r²SCAN+rVV10 run on ScCdIn2 (P4/mmm) finished: shear modulus of elasticity = 43 GPa, E-modulus = 108 GPa
r²SCAN run on ScIrGaAl4 (P4/mmm) finished: electric field gradient (EFG) V_zz at scandium nuclei = -1.02 ×10²¹ V/m², Sc quadrupolar asymmetry parameter η_Q = 0.00, unsigned quadrupole coupling constant (QCC) of Sc = 5.43 MHz, highest nuclear quadrupole resonance frequency of scandium = 1.16 MHz, electric field gradient (EFG) V_zz at gallium nuclei = 2.33 ×10²¹ V/m², Ga quadrupolar asymmetry parameter η_Q = 0.00